## Ni2AlO2(BO3) [Pbam, #55]
r²SCAN+U results
energy above hull: 0.0 meV/atom
density: 4.87 g/cm³
lab value: density = 4.65 g/cm³ (X-ray density, X-ray diffraction)

## MnNbTe2 [Cmce, #64]
r²SCAN+rVV10 results
quadrupole coupling size (Nb): 50.2 MHz
highest NQR line (Nb): 7.77 MHz

## Ba2Sr [Immm]
r2SCAN meta-GGA results
nearest neighbours (Ba–Ba): 4.31 Å
nearest neighbours (Sr–Sr): 4.31 Å

## MnAl2Te4 [I-4, #82]
r²SCAN + SOC results
magnetic anisotropy constant: 0.058 MJ/m³
magnetic anisotropy energy: 0.080 meV per magnetic atom

## cubic Li(110)/hexagonal TaB2(10-12), fit 4
r²SCAN+rVV10 results
work of separation: 2.53 J/m²
shortest distance across: 2.18 Å
contact potential: -1.78 eV

## Tl2AgNbS4 [Fddd, #70]
r²SCAN+rVV10 results
hole mass (along b): 0.69 m_e
hole mass (along a): 0.83 m_e
hole mass (along c): 1.2 m_e

## amorphous TiO2, Sb on Ti's site, mean over sites
HSE06 hybrid DFT results
remark: this method failed its lab check; a learned potential made the glass
effective correlation energy U (charge 0): -1.35 eV

## La2Ir4CuSb3 [P-4m2, #115]
r2SCAN meta-GGA results
bulk modulus: 148 GPa